{"formula": "Nd3WO6(BO3)", "sg": "P63", "case": "at 300 K", "xc": "DFT-r2SCAN", "lattice thermal conductivity within one 100 nm grain (a) [W/(m K)]": 1.9, "lattice thermal conductivity within one 100 nm grain (b) [W/(m K)]": 1.9, "lattice thermal conductivity within one 100 nm grain (c) [W/(m K)]": 2.2}
{"formula": "Mg4MnTe4S", "sg": "I-4", "case": "at 300 K", "xc": "r2SCAN+rVV10", "lattice thermal conductivity within one 100 nm grain (a) [W/(m K)]": 2.7, "lattice thermal conductivity within one 100 nm grain (b) [W/(m K)]": 2.7, "lattice thermal conductivity within one 100 nm grain (c) [W/(m K)]": 2.5}
{"formula": "MgHfWO6", "sg": "P42nm", "case": "T = 600 K", "xc": "DFT-r2SCAN", "lattice thermal conductivity within one 100 nm grain (a) [W/(m K)]": 2.6, "lattice thermal conductivity within one 100 nm grain (b) [W/(m K)]": 2.6, "lattice thermal conductivity within one 100 nm grain (c) [W/(m K)]": 2.3}
{"formula": "Co(SO4)2", "sg": "C2/m", "case": "at 300 K", "xc": "r2SCAN+U+rVV10", "lattice thermal conductivity within one 100 nm grain (a) [W/(m K)]": 1.1, "lattice thermal conductivity within one 100 nm grain (b) [W/(m K)]": 0.54}
{"formula": "BeZnSn2As4", "sg": "I-42m", "case": "T = 600 K", "xc": "DFT-r2SCAN", "lattice thermal conductivity within one 100 nm grain (a) [W/(m K)]": 5.1, "lattice thermal conductivity within one 100 nm grain (b) [W/(m K)]": 5.1, "lattice thermal conductivity within one 100 nm grain (c) [W/(m K)]": 3.4}
{"formula": "Mn2VSbO6", "sg": "P21/c", "case": "T = 600 K", "xc": "r2SCAN+U", "lattice thermal conductivity within one 100 nm grain (a) [W/(m K)]": 2.4, "lattice thermal conductivity within one 100 nm grain (b) [W/(m K)]": 2.4, "lattice thermal conductivity within one 100 nm grain (c) [W/(m K)]": 2.2}
{"formula": "Ba2YInSe5", "sg": "Cmc21", "case": "T = 600 K", "xc": "r2SCAN+rVV10", "lattice thermal conductivity within one 100 nm grain (a) [W/(m K)]": 1.3, "lattice thermal conductivity within one 100 nm grain (b) [W/(m K)]": 0.49, "lattice thermal conductivity within one 100 nm grain (c) [W/(m K)]": 0.60}
{"formula": "RbKCa2Sb2", "sg": "P4mm", "case": "T = 300 K", "xc": "r2SCAN+rVV10", "lattice thermal conductivity within one 100 nm grain (a) [W/(m K)]": 1.2, "lattice thermal conductivity within one 100 nm grain (b) [W/(m K)]": 1.2, "lattice thermal conductivity within one 100 nm grain (c) [W/(m K)]": 0.57}
{"formula": "ZnNiPtO4", "sg": "Imma", "case": "T = 600 K", "xc": "r2SCAN+U", "lattice thermal conductivity within one 100 nm grain (a) [W/(m K)]": 6.2, "lattice thermal conductivity within one 100 nm grain (b) [W/(m K)]": 11, "lattice thermal conductivity within one 100 nm grain (c) [W/(m K)]": 6.4}
{"formula": "CaMg2WN4", "sg": "Pmn21", "case": "T = 300 K", "xc": "DFT-r2SCAN", "lattice thermal conductivity within one 100 nm grain (a) [W/(m K)]": 10, "lattice thermal conductivity within one 100 nm grain (b) [W/(m K)]": 5.7, "lattice thermal conductivity within one 100 nm grain (c) [W/(m K)]": 9.1}
{"formula": "HfV2F8", "sg": "C2/m", "case": "T = 300 K", "xc": "r2SCAN+U", "lattice thermal conductivity within one 100 nm grain (a) [W/(m K)]": 2.6, "lattice thermal conductivity within one 100 nm grain (b) [W/(m K)]": 4.5, "lattice thermal conductivity within one 100 nm grain (c) [W/(m K)]": 4.0}
{"formula": "Sr2AlO3F", "sg": "P4/nmm", "case": "at 600 K", "xc": "DFT-r2SCAN", "lattice thermal conductivity within one 100 nm grain (a) [W/(m K)]": 4.0, "lattice thermal conductivity within one 100 nm grain (b) [W/(m K)]": 4.0, "lattice thermal conductivity within one 100 nm grain (c) [W/(m K)]": 1.3}
{"formula": "CoPtF6", "sg": "R-3", "case": "at 600 K", "xc": "r2SCAN+U", "lattice thermal conductivity within one 100 nm grain (a) [W/(m K)]": 3.2, "lattice thermal conductivity within one 100 nm grain (b) [W/(m K)]": 3.2, "lattice thermal conductivity within one 100 nm grain (c) [W/(m K)]": 4.3}
{"formula": "gillespite-type CaCrSi4O10", "case": "T = 300 K", "xc": "r2SCAN+U", "lattice thermal conductivity within one 100 nm grain (c) [W/(m K)]": 0.98}
{"formula": "Sr2ScAlO5", "sg": "Cmc21", "case": "T = 300 K", "xc": "DFT-r2SCAN", "lattice thermal conductivity within one 100 nm grain (a) [W/(m K)]": 6.9, "lattice thermal conductivity within one 100 nm grain (b) [W/(m K)]": 2.0, "lattice thermal conductivity within one 100 nm grain (c) [W/(m K)]": 2.1}
{"formula": "CrSb2S6", "sg": "C2/m", "case": "T = 300 K", "xc": "r2SCAN+rVV10", "remark": "metallic, and in good metals electrons carry most of the heat; the lattice part leaves out scattering by electrons, so may be too high", "lattice thermal conductivity within one 100 nm grain (a) [W/(m K)]": 2.5, "lattice thermal conductivity within one 100 nm grain (b) [W/(m K)]": 7.0, "lattice thermal conductivity within one 100 nm grain (c) [W/(m K)]": 2.1}